CaCd2Sb2(0001)/Ba2ZnN2(101) stack | r²SCAN+rVV10 | ideal work of separation: 1.10 J/m^2 | closest atomic contact across the interface: 2.20 angstrom | interfacial dipole shift: 2.89 eV
Rb3Ta(O2)4 (rubidium tetraperoxotantalate) in I-42m | DFT (PBEsol) | B0: 31 GPa
C4H9Li2MoNO9 in C2/m | r²SCAN+U+rVV10 | 2p-projected electron count per N site in the occupied bands: 3.7 | centre of gravity of the occupied N 2p states with respect to the top of the valence band: -4.85 eV | 1s-projected electron count per H site in the occupied bands: 0.5 | centre of gravity of the occupied H 1s states with respect to the top of the valence band: -5.73 eV
Rb2AgInAs2 in Ibam | r²SCAN+rVV10 | principal EFG component Vzz at the In site: -2.40 ×10²¹ V/m² | In quadrupolar asymmetry parameter ηQ: 0.16 | magnitude of the In quadrupole coupling constant: 44.8 MHz | highest-frequency In NQR line: 7.45 MHz | principal EFG component Vzz at the As site: -6.65 ×10²¹ V/m² | As quadrupolar asymmetry parameter ηQ: 0.11
non-crystalline Zr67Pt33 (at.%) | DFT (r2SCAN) (remark: a learned potential made the glass) | mass density: 10.108 g/cm^3 | average coordination number Z: 12.22 | bond length (mean): 3.083 angstrom | formation energy E_f: -0.696 eV/atom
CsKSiTeS2 in C2/m | r²SCAN+rVV10 | 5p-projected electron count per Cs site in the occupied bands: 6.0 | centre of gravity of the occupied Cs 5p states with respect to the top of the valence band: -8.17 eV | 3p-projected electron count per K site in the occupied bands: 6.0 | centre of gravity of the occupied K 3p states with respect to the top of the valence band: -13.59 eV | 3p-projected electron count per Si site in the occupied bands: 2.3 | 5s-projected electron count per Te site in the occupied bands: 1.8
Ba2GeP2 in P21/c | hybrid DFT (HSE06) | calculated Eg^dir: 1.19 eV | calculated SOC-corrected band gap: 0.94 eV
Mg(10-11)/CdCN2(01-12) stack | r²SCAN+rVV10 | closest atomic contact across the interface: 2.03 angstrom | interfacial dipole shift: 0.131 eV